BaAu₅ [P6/mmm, #191] by DFT (PBEsol) => mean linear thermal expansion at 300 K in the full quasi-harmonic approximation by PBEsol 18.3 10⁻⁶/K, share of the other modes' expansion at 300 K that stiffening modes cancel, by PBEsol 0.0 %, mismatch with 21 × 10⁻⁶/K of the mean linear thermal expansion at 300 K by PBEsol 5.1 10⁻⁶/K
TbRhSi₃ [I4mm, #107] by DFT (PBEsol) => mean linear thermal expansion at 300 K in the full quasi-harmonic approximation by PBEsol 9.5 10⁻⁶/K
Mg₂Rh₅GeB₂ [P4/mbm, #127] by DFT (PBEsol) => mean linear thermal expansion at 300 K in the full quasi-harmonic approximation by PBEsol 9.8 10⁻⁶/K, share of the other modes' expansion at 300 K that stiffening modes cancel, by PBEsol 0.0 %
NdNbO4 [C2/c] by DFT (PBEsol) => mean linear thermal expansion at 300 K in the full quasi-harmonic approximation by PBEsol 12.4 10⁻⁶/K, share of the positive part of the expansion at 300 K that modes with a negative Grüneisen parameter cancel, by PBEsol 0.0 %; vs observed: linear thermal expansion coefficient = 10.3 10⁻⁶/K (fergusonite, dilatometry)
PmErCl₆ [P6̄, #174] by PBEsol, fully quasi-harmonic => mean linear thermal expansion at 300 K in the full quasi-harmonic approximation by PBEsol 25.2 10⁻⁶/K
Lu₂O₂(SO₄) (lutetium oxysulfate) [C2/c, #15] by DFT (PBEsol) => mean linear thermal expansion at 300 K in the full quasi-harmonic approximation by PBEsol 13.1 10⁻⁶/K, share of the other modes' expansion at 300 K that stiffening modes cancel, by PBEsol 0.0 %
CaPt₃O₆ [Cmmm, #65] by PBEsol, fully quasi-harmonic => mean linear thermal expansion at 300 K in the full quasi-harmonic approximation by PBEsol 5.8 10⁻⁶/K
ordered Ba₀.₇₅Sr₀.₂₅ [P6₃/mmc, #194] by DFT (PBEsol) => mean linear thermal expansion at 300 K in the full quasi-harmonic approximation by PBEsol 21.4 10⁻⁶/K, share of the other modes' expansion at 300 K that stiffening modes cancel, by PBEsol 0.0 %
ScAlSi [Cmcm, #63] by PBEsol, fully quasi-harmonic => mean linear thermal expansion at 300 K in the full quasi-harmonic approximation by PBEsol 11.7 10⁻⁶/K
InTe (indium monotelluride) [Fm3̄m, #225] by PBEsol, fully quasi-harmonic => mean linear thermal expansion at 300 K in the full quasi-harmonic approximation by PBEsol 23.5 10⁻⁶/K
Er₂NiSn₆ [Cmmm, #65] by DFT (PBEsol) => mean linear thermal expansion at 300 K in the full quasi-harmonic approximation by PBEsol 15.5 10⁻⁶/K, share of the other modes' expansion at 300 K that stiffening modes cancel, by PBEsol 0.0 %
wurtzite silicon carbide by DFT (PBEsol) => mean linear thermal expansion at 300 K in the full quasi-harmonic approximation by PBEsol 2.4 10⁻⁶/K, share of the positive part of the expansion at 300 K that modes with a negative Grüneisen parameter cancel, by PBEsol 0.0 %; vs observed: SiC (phase not stated): linear thermal expansion coefficient = 4.5 10⁻⁶/K (abrasive grain)
D022 hafnium trialuminide [I4/mmm, #139] by PBEsol, fully quasi-harmonic => mean linear thermal expansion at 300 K in the full quasi-harmonic approximation by PBEsol 10.9 10⁻⁶/K
LaPd₂Ga₂ [P4/nmm, #129] by PBEsol, fully quasi-harmonic => mean linear thermal expansion at 300 K in the full quasi-harmonic approximation by PBEsol 13.4 10⁻⁶/K
La4As3 [I-43d] by DFT (PBEsol) => mean linear thermal expansion at 300 K in the full quasi-harmonic approximation by PBEsol 11.9 10⁻⁶/K, share of the other modes' expansion at 300 K that stiffening modes cancel, by PBEsol 0.0 %, mismatch with 8 × 10⁻⁶/K of the mean linear thermal expansion from 300 to 1000 K by PBEsol 3.8 10⁻⁶/K
SmThB₄C₄ [P4/m, #83] by PBEsol, fully quasi-harmonic => mean linear thermal expansion at 300 K in the full quasi-harmonic approximation by PBEsol 5.2 10⁻⁶/K
PrOsC2 [Amm2] by PBEsol, fully quasi-harmonic => mean linear thermal expansion at 300 K in the full quasi-harmonic approximation by PBEsol 6.4 10⁻⁶/K
TbRhIn [P-62m] by DFT (PBEsol) => mean linear thermal expansion at 300 K in the full quasi-harmonic approximation by PBEsol 11.0 10⁻⁶/K, share of the positive part of the expansion at 300 K that modes with a negative Grüneisen parameter cancel, by PBEsol 11 %
KBe₂(BO₃)F₂ (KBBF) [R32, #155] by PBEsol, fully quasi-harmonic => mean linear thermal expansion at 300 K in the full quasi-harmonic approximation by PBEsol 24.5 10⁻⁶/K
AlB2-type NbB2 [P6/mmm] by PBEsol, fully quasi-harmonic => mean linear thermal expansion at 300 K in the full quasi-harmonic approximation by PBEsol 5.9 10⁻⁶/K; vs observed: linear thermal expansion coefficient = 8 10⁻⁶/K
NbGa3 [I4/mmm] by DFT (PBEsol) => mean linear thermal expansion at 300 K in the full quasi-harmonic approximation by PBEsol 12.0 10⁻⁶/K, share of the other modes' expansion at 300 K that stiffening modes cancel, by PBEsol 0.0 %, product of the bulk modulus at 0 K and the squared mean linear expansion at 300 K by PBEsol 17.1 J/(m³ K²)
Zr3AlN [Cmcm] by DFT (PBEsol) => mean linear thermal expansion at 300 K in the full quasi-harmonic approximation by PBEsol 6.8 10⁻⁶/K, share of the other modes' expansion at 300 K that stiffening modes cancel, by PBEsol 0.0 %
PaTaTc₂ [Fm3̄m, #225] by PBEsol, fully quasi-harmonic => mean linear thermal expansion at 300 K in the full quasi-harmonic approximation by PBEsol 6.1 10⁻⁶/K
Y₂Au [Pnma, #62] by DFT (PBEsol) => mean linear thermal expansion at 300 K in the full quasi-harmonic approximation by PBEsol 10.7 10⁻⁶/K, share of the other modes' expansion at 300 K that stiffening modes cancel, by PBEsol 0.0 %